Compound  Space group  Functional  Remark  Result
BaO4Sb2  P21/m, monoclinic  r2SCAN meta-GGA  -  cell volume 298.9 Å³; number of formula units Z 2
LaAuSn  P-6m2  r2SCAN meta-GGA  -  cell volume (Z = 2) 158.3 Å³; volume per atom 26.38 Å³
N3TaZn2  C2/m, monoclinic  SevenNet-0 (machine-learned potential)  -  cell volume (24 atoms) 251.6 Å³
InNb14Sn  Cmmm, orthorhombic  r2SCAN meta-GGA  -  cell volume 588.2 Å³; number of formula units Z 2
Cd2Se3TeZn2  R3m, rhombohedral  DFT (PBEsol)  -  cell volume (hexagonal axes, 24 atoms) 638.6 Å³
ClMoN  R3m, rhombohedral  HSE06+D3  -  cell volume (hexagonal axes) 123.5 Å³; number of atoms in the cell 9
In7Si  P21/m, monoclinic  r2SCAN meta-GGA  -  cell volume 2083 Å³; number of formula units Z 10
Bi3SbY4  Pm-3m, cubic  MACE-MPA-0 (machine-learned potential)  -  cell volume 252.0 Å³; number of atoms in the cell 8
AgAuCo5In5  Cm, monoclinic  DFT (PBEsol)  -  cell volume 414.5 Å³; number of atoms in the cell 24
Al3Si2Tm2  C2/m, monoclinic  r2SCAN meta-GGA  -  cell volume (14 atoms) 256.5 Å³
ZnAl2TaS6  R-3m  r2SCAN+rVV10  -  cell volume (hexagonal axes, 30 atoms) 594.6 Å³; volume per atom 19.82 Å³
Mg2CdZnO4  R3m  DFT (PBE)  -  cell volume (hexagonal axes) 257.1 Å³; number of formula units Z 3; volume per atom 10.71 Å³
NiO2Zn  C2/m, monoclinic  SevenNet-l3i5 (machine-learned potential)  not the ground state  cell volume (Z = 2) 78.29 Å³
rock-salt NbC  Fm-3m  PET-MAD-S 1.6 (machine-learned potential)  -  cell volume (Z = 4) 91.13 Å³; volume per atom 11.39 Å³
CaZnSiO4·H2O  Cc, monoclinic  r2SCAN meta-GGA  -  cell volume (40 atoms) 427.2 Å³; volume per atom 10.68 Å³
InNi3Sn2  R32, rhombohedral  SevenNet-l3i5 (machine-learned potential)  -  cell volume (hexagonal axes, Z = 6) 630.6 Å³; volume per atom 17.52 Å³
BeCd4Te5  I-4, tetragonal  r2SCAN+rVV10  -  cell volume 633.2 Å³; number of formula units Z 2
C5Mn2V4  C2/m, monoclinic  r2SCAN meta-GGA  -  cell volume 211.9 Å³; number of formula units Z 2
CrFeW  Imma, orthorhombic  r2SCAN meta-GGA  -  cell volume (12 atoms) 147.4 Å³
Bi2O5Si  Cmc21, orthorhombic  PBE0  -  cell volume (32 atoms) 449.9 Å³
GdK3O3  C2/m, monoclinic  r2SCAN meta-GGA  -  cell volume 608.2 Å³; number of formula units Z 4
Ba2HgPt3Sn4  P-4m2, tetragonal  DFT (PBEsol)  -  cell volume 245.0 Å³; number of atoms in the cell 10
BaS3Ti  C2221, orthorhombic  r2SCAN meta-GGA  -  cell volume (20 atoms) 466.6 Å³; volume per atom 23.33 Å³
Ba4F16Mg3Ni  Cm, monoclinic  PBE+U  -  cell volume 726.7 Å³; number of atoms in the cell 48
BaCaO6Zr2  Fm-3m, cubic  rigid-ion Morse (force field)  -  cell volume 576.8 Å³; number of formula units Z 4
HNaSe  Ama2, orthorhombic  optB88-vdW  -  cell volume (12 atoms) 267.1 Å³
Rb2Pd3Se4  Fddd  r2SCAN meta-GGA  -  cell volume (72 atoms) 1974 Å³; volume per atom 27.41 Å³
Bi2In  P6/mmm, hexagonal  r2SCAN meta-GGA  -  cell volume 94.02 Å³; number of atoms in the cell 3
ZrTiAs2  P-3m1  DFT (PBEsol)  -  cell volume 147.5 Å³; number of formula units Z 2; volume per atom 18.44 Å³
K2Li2ZrSe4  C2/m  PET-OMat-S (machine-learned potential)  -  cell volume 449.0 Å³; number of formula units Z 2
PScTi  P4/nmm, tetragonal  TPSS  -  cell volume (Z = 2) 99.17 Å³; volume per atom 16.53 Å³
CdPd  P4/mmm, tetragonal  r2SCAN meta-GGA  -  cell volume (2 atoms) 33.80 Å³